We ran r²SCAN on CaPtAgAl<sub>5</sub> in Imm2 and found that its mean Bader basin volume (Ca) is 14.5 Å³, its mean Bader basin volume (Pt) is 38.9 Å³, its mean Bader basin volume (Ag) is 31.8 Å³ and its mean Bader basin volume (Al) is 12.7 Å³.
We ran r²SCAN on WNi<sub>12</sub>Ga<sub>3</sub> in P4/mmm and found that its mean Bader basin volume (W) is 13.1 Å³, its mean Bader basin volume (Ni) is 11.1 Å³ and its mean Bader basin volume (Ga) is 11.1 Å³.
We ran r²SCAN on ScCo<sub>3</sub>As<sub>2</sub> in C2/m and found that its mean Bader basin volume (Sc) is 10.8 Å³, its mean Bader basin volume (Co) is 12.0 Å³ and its mean Bader basin volume (As) is 17.2 Å³.
We ran r²SCAN+rVV10 on triclinic ThAg$_2$BaI$_8$ in P$\bar{1}$ and found that its mean Bader basin volume (Ag) is 25.4 Å³, its mean Bader basin volume (Ba) is 30.0 Å³, its mean Bader basin volume (Th) is 23.0 Å³ and its mean Bader basin volume (I) is 50.4 Å³.
When CsTiSe2S in P-1 is calculated with r²SCAN+rVV10, the mean Bader basin volume (Cs) is 38.0 Å³, the mean Bader basin volume (Ti) is 10.0 Å³, the mean Bader basin volume (Se) is 35.8 Å³ and the mean Bader basin volume (S) is 31.3 Å³.
We ran r²SCAN on Sc<sub>6</sub>Ni<sub>5</sub>Ge in Immm and found that its mean Bader basin volume (Sc) is 10.9 Å³, its mean Bader basin volume (Ni) is 20.6 Å³ and its mean Bader basin volume (Ge) is 24.4 Å³.
When BaLa<sub>2</sub>GeN<sub>4</sub> in Cmcm is calculated with r²SCAN, the mean Bader basin volume (Ba) is 25.3 Å³, the mean Bader basin volume (La) is 19.4 Å³, the mean Bader basin volume (Ge) is 10.7 Å³ and the mean Bader basin volume (N) is 16.9 Å³.
We ran r²SCAN on CaYIr in C2/m and found that its mean Bader basin volume (Ca) is 16.0 Å³, its mean Bader basin volume (Y) is 24.5 Å³ and its mean Bader basin volume (Ir) is 39.4 Å³.
When Rb<sub>2</sub>UO<sub>2</sub>S<sub>2</sub> in C2/m is calculated with r²SCAN+rVV10, the mean Bader basin volume (Rb) is 26.7 Å³, the mean Bader basin volume (U) is 16.5 Å³, the mean Bader basin volume (O) is 16.5 Å³ and the mean Bader basin volume (S) is 34.1 Å³.
We ran r²SCAN on Sc<sub>2</sub>NiAl<sub>8</sub> in P4/mmm and found that its mean Bader basin volume (Sc) is 11.4 Å³, its mean Bader basin volume (Ni) is 29.1 Å³ and its mean Bader basin volume (Al) is 16.1 Å³.
We ran r²SCAN on NaVP2S6 in Fdd2 and found that its mean Bader basin volume (Na) is 10.0 Å³, its mean Bader basin volume (V) is 10.0 Å³, its mean Bader basin volume (P) is 10.9 Å³ and its mean Bader basin volume (S) is 32.1 Å³.
We ran r²SCAN+rVV10 on Ba<sub>3</sub>Nb<sub>2</sub>O<sub>7</sub> in Cmmm and found that its mean Bader basin volume (Ba) is 22.7 Å³, its mean Bader basin volume (Nb) is 9.8 Å³ and its mean Bader basin volume (O) is 13.3 Å³.
We ran r²SCAN on SrNbO<sub>3</sub> in Imma and found that its mean Bader basin volume (Sr) is 16.3 Å³, its mean Bader basin volume (Nb) is 9.8 Å³ and its mean Bader basin volume (O) is 13.1 Å³.
When MgNi<sub>2</sub>Ga<sub>2</sub> in P4/mbm is calculated with r²SCAN, the mean Bader basin volume (Mg) is 6.0 Å³, the mean Bader basin volume (Ni) is 14.9 Å³ and the mean Bader basin volume (Ga) is 15.8 Å³.
We ran r²SCAN on Ca<sub>3</sub>Ga<sub>2</sub>Si<sub>2</sub> in C2/m and found that its mean Bader basin volume (Ca) is 15.1 Å³, its mean Bader basin volume (Ga) is 26.5 Å³ and its mean Bader basin volume (Si) is 33.7 Å³.
When Tb<sub>3</sub>Co<sub>3</sub>Ga in Cmcm is calculated with r²SCAN, the mean Bader basin volume (Tb) is 18.7 Å³, the mean Bader basin volume (Co) is 19.3 Å³ and the mean Bader basin volume (Ga) is 20.3 Å³.
We ran r²SCAN+U on Cu<sub>3</sub>Mn<sub>5</sub>Cl<sub>16</sub> in Cm and found that its mean Bader basin volume (Cu) is 10.8 Å³, its mean Bader basin volume (Mn) is 11.2 Å³ and its mean Bader basin volume (Cl) is 27.7 Å³.
When BaCaHgCl<sub>6</sub> in P-31c is calculated with r²SCAN+rVV10, the mean Bader basin volume (Ba) is 28.3 Å³, the mean Bader basin volume (Ca) is 13.0 Å³, the mean Bader basin volume (Hg) is 19.6 Å³ and the mean Bader basin volume (Cl) is 34.7 Å³.
We ran r²SCAN+rVV10 on K<sub>6</sub>MgBr<sub>8</sub> in Fm-3m and found that its mean Bader basin volume (K) is 21.8 Å³, its mean Bader basin volume (Mg) is 6.2 Å³ and its mean Bader basin volume (Br) is 43.7 Å³.
We ran r²SCAN on ZnHfN<sub>2</sub> in I4<sub>1</sub>/amd and found that its mean Bader basin volume (Zn) is 9.8 Å³, its mean Bader basin volume (Hf) is 10.1 Å³ and its mean Bader basin volume (N) is 12.8 Å³.
We ran r²SCAN on V<sub>6</sub>GaSi in Pm-3 and found that its mean Bader basin volume (V) is 11.7 Å³, its mean Bader basin volume (Ga) is 17.0 Å³ and its mean Bader basin volume (Si) is 17.7 Å³.
We ran r²SCAN+U on CuZrTiO<sub>5</sub> in P2<sub>1</sub>2<sub>1</sub>2<sub>1</sub> and found that its mean Bader basin volume (Cu) is 10.3 Å³, its mean Bader basin volume (Zr) is 10.1 Å³, its mean Bader basin volume (Ti) is 6.8 Å³ and its mean Bader basin volume (O) is 12.3 Å³.
We ran r²SCAN on Y<sub>9</sub>Mg<sub>4</sub>Ir in P6<sub>3</sub>/mmc and found that its mean Bader basin volume (Mg) is 30.5 Å³ and its mean Bader basin volume (Ir) is 40.0 Å³.
We ran r²SCAN on BaSrCu<sub>2</sub>Sn<sub>4</sub> in Amm2 and found that its mean Bader basin volume (Ba) is 27.2 Å³, its mean Bader basin volume (Sr) is 20.7 Å³, its mean Bader basin volume (Cu) is 18.7 Å³ and its mean Bader basin volume (Sn) is 31.5 Å³.
When K3SbTe3 in P213 is calculated with r²SCAN+rVV10, the mean Bader basin volume (K) is 23.1 Å³, the mean Bader basin volume (Sb) is 36.4 Å³ and the mean Bader basin volume (Te) is 55.9 Å³.
We ran r²SCAN+rVV10 on AgIn<sub>5</sub>Te<sub>8</sub> in F-43m and found that its mean Bader basin volume (Ag) is 25.8 Å³, its mean Bader basin volume (In) is 20.9 Å³ and its mean Bader basin volume (Te) is 40.8 Å³.
When La<sub>3</sub>Zn<sub>3</sub>Al<sub>2</sub> in Cmcm is calculated with r²SCAN, the mean Bader basin volume (La) is 25.8 Å³, the mean Bader basin volume (Zn) is 24.6 Å³ and the mean Bader basin volume (Al) is 20.9 Å³.
We ran r²SCAN on Ba<sub>3</sub>PtSn<sub>3</sub> in C2/m and found that its mean Bader basin volume (Ba) is 31.0 Å³, its mean Bader basin volume (Pt) is 31.8 Å³ and its mean Bader basin volume (Sn) is 39.0 Å³.
We ran r²SCAN+U on Cs<sub>2</sub>TlNiOF<sub>5</sub> in I4mm and found that its mean Bader basin volume (Cs) is 30.4 Å³, its mean Bader basin volume (Tl) is 16.1 Å³, its mean Bader basin volume (Ni) is 9.8 Å³, its mean Bader basin volume (O) is 14.5 Å³ and its mean Bader basin volume (F) is 14.2 Å³.
When RbLuCuSe3 in Cmcm is calculated with r²SCAN+rVV10, the mean Bader basin volume (Rb) is 26.9 Å³, the mean Bader basin volume (Lu) is 14.0 Å³, the mean Bader basin volume (Cu) is 14.0 Å³ and the mean Bader basin volume (Se) is 33.7 Å³.
When LaNi<sub>5</sub>B<sub>2</sub> in Immm is calculated with r²SCAN, the mean Bader basin volume (La) is 18.5 Å³, the mean Bader basin volume (Ni) is 11.5 Å³ and the mean Bader basin volume (B) is 8.7 Å³.
When Sr<sub>2</sub>B<sub>5</sub>O<sub>9</sub>(OH)·H<sub>2</sub>O in P1 is calculated with r²SCAN, the mean Bader basin volume (Sr) is 16.7 Å³, the mean Bader basin volume (H) is 2.5 Å³, the mean Bader basin volume (B) is 1.3 Å³ and the mean Bader basin volume (O) is 14.7 Å³.